{"formula": "VMoSSe3", "sg": "P3m1", "case": "on the lattice of TaMoSSe3", "xc": "HSE06+D3(BJ)", "maximum spin magnetic moment on a single atom [μB]": 1.193}
{"formula": "AmOCl", "sg": "P4/nmm", "case": "(100) surface, 3.9 Å film", "xc": "HSE06 hybrid DFT", "remark": "doubtful: the result may have an error that comes from the set-up or the analysis", "maximum spin magnetic moment on a single atom [μB]": 5.239}
{"formula": "Co3NCl2I", "sg": "Pm", "xc": "rVV10", "remark": "doubtful", "maximum spin magnetic moment on a single atom [μB]": 1.607}
{"formula": "Na5Co2S4Br", "sg": "Imm2", "xc": "DFT (PBEsol)", "maximum spin magnetic moment on a single atom [μB]": 1.733}
{"formula": "NaAc2FeO6", "sg": "Fm-3m", "xc": "HSE06 hybrid DFT", "remark": "not the ground state", "maximum spin magnetic moment on a single atom [μB]": 2.742}
{"formula": "Na2ScTiS4", "sg": "P2/m", "xc": "PBEsol+U+SOC", "maximum spin magnetic moment on a single atom [μB]": 0.833, "magnitude of the largest atomic orbital magnetic moment [μB]": 0.132}
{"formula": "Li2MnSnSe4", "sg": "I-4", "case": "+1.5% biaxial strain parallel to (001)", "xc": "RS-DDH", "maximum spin magnetic moment on a single atom [μB]": 4.517}
{"formula": "Fe4PtNi3 (11-20)", "sg": "R3m", "case": "3.8-Å-thick slab", "xc": "DFT (PBEsol)", "remark": "doubtful: the cells may differ in a second way, such as a distortion that only some of them made, so their differences needn't come from the stated change", "maximum spin magnetic moment on a single atom [μB]": 3.023}
{"formula": "MgMn6Se5Te2", "sg": "R3m", "case": "at the lattice parameters of MgZn6Se5Te2", "xc": "HSE06 hybrid DFT", "maximum spin magnetic moment on a single atom [μB]": 4.556}
{"formula": "Ag2CoAlF7", "sg": "Imma", "xc": "DFT (PBEsol)", "maximum spin magnetic moment on a single atom [μB]": 2.622}
{"formula": "Ba2RuInO6", "sg": "Fm-3m", "case": "+1.5% biaxial strain parallel to (111)", "xc": "AM05", "remark": "not the ground state", "maximum spin magnetic moment on a single atom [μB]": 1.817}
{"formula": "FeGa2Te4", "sg": "P-42m", "case": "uniaxial strain ε = -1.2% along [001]", "xc": "HISS", "remark": "not the ground state", "maximum spin magnetic moment on a single atom [μB]": 3.666, "strain energy [meV/atom]": 0.561, "applied uniaxial stress (σ > 0 for tension) [GPa]": -0.484}
{"formula": "MnRhCl6", "sg": "C2", "case": "atomically thin sheet, 2L", "xc": "r²SCAN+rVV10", "maximum spin magnetic moment on a single atom [μB]": 3.849}
{"formula": "Cd4MnSe2Te3", "sg": "Imm2", "xc": "HSE06 hybrid DFT", "remark": "not the ground state", "maximum spin magnetic moment on a single atom [μB]": 4.656}
{"formula": "Fe2CoPt2Ni", "sg": "P4mm", "xc": "HSE06 hybrid DFT", "maximum spin magnetic moment on a single atom [μB]": 3.419}
{"formula": "SrCrF6", "sg": "Fm-3m", "xc": "r²SCAN+SOC", "maximum spin magnetic moment on a single atom [μB]": 1.994, "magnitude of the largest atomic orbital magnetic moment [μB]": 0.136}
{"formula": "Na2ScCrO4", "sg": "P2/m", "xc": "LDA+U", "maximum spin magnetic moment on a single atom [μB]": 2.958}
{"formula": "NiPtF6", "sg": "R-3", "xc": "r²SCAN+rVV10", "maximum spin magnetic moment on a single atom [μB]": 1.732}
{"formula": "Lu2VNiO6", "sg": "R-3", "xc": "r2SCAN meta-GGA", "maximum spin magnetic moment on a single atom [μB]": 1.618}
{"formula": "Sr2YFeO6", "sg": "Fm-3m", "xc": "HSE06 hybrid DFT", "remark": "not the ground state", "maximum spin magnetic moment on a single atom [μB]": 2.748}
{"formula": "neptunium(IV) oxide (110)", "sg": "Fm-3m", "case": "7.5-Å-thick slab", "xc": "r2SCAN meta-GGA", "maximum spin magnetic moment on a single atom [μB]": 3.037}
{"formula": "Ni2VPO7", "sg": "Cm", "case": "spin-parallel state", "xc": "PBEsol+U", "maximum spin magnetic moment on a single atom [μB]": 1.667}
{"formula": "Ba2IrPdO6", "sg": "Fm-3m", "case": "at the lattice parameters of Ba2IrNiO6", "xc": "HSE06 hybrid DFT", "maximum spin magnetic moment on a single atom [μB]": 1.496}
{"formula": "RuCl2F6", "sg": "R-3", "xc": "HSE12", "maximum spin magnetic moment on a single atom [μB]": 2.310}
{"formula": "ZnCdMnNbO6", "sg": "P1", "case": "alternating spin-up and spin-down (001) planes", "xc": "HSE06 hybrid DFT", "maximum spin magnetic moment on a single atom [μB]": 3.746}
{"formula": "NiGa2S4", "sg": "C2/m", "case": "-4.5% uniaxial strain along [010], other dimensions held", "xc": "OFR2", "maximum spin magnetic moment on a single atom [μB]": 1.239}
{"formula": "Mn2GeI6", "sg": "P-31m", "xc": "DFT-LDA", "remark": "not the ground state", "maximum spin magnetic moment on a single atom [μB]": 4.283}
{"formula": "LiRuBi2O6", "sg": "R3", "xc": "TASK", "remark": "not the ground state", "maximum spin magnetic moment on a single atom [μB]": 2.053}
{"formula": "Mn3Ir (111)", "sg": "Pm-3m", "case": "8.2-Å-thick slab", "xc": "DFT-LDA", "remark": "doubtful", "maximum spin magnetic moment on a single atom [μB]": 0.000}
{"formula": "iron(II) pyrophosphate", "sg": "C2/m", "case": "uniaxial strain ε = -0.5% along [010]", "xc": "TASK", "maximum spin magnetic moment on a single atom [μB]": 3.760}
{"formula": "MgMnSe2", "sg": "P-4m2", "case": "+1% biaxial strain in the (001) plane", "xc": "PBEsol+SOC", "maximum spin magnetic moment on a single atom [μB]": 4.279, "magnitude of the largest atomic orbital magnetic moment [μB]": 0.012}
{"formula": "Ba2CuAgNi2F12", "sg": "C2", "xc": "HSE06 hybrid DFT", "maximum spin magnetic moment on a single atom [μB]": 1.760}